DFT results

hexagonal GeO2, H–Y complex (H_i–Y_Ge)
functional: PBE0
(+1/0) charge transition level above the VBM: 1.66 eV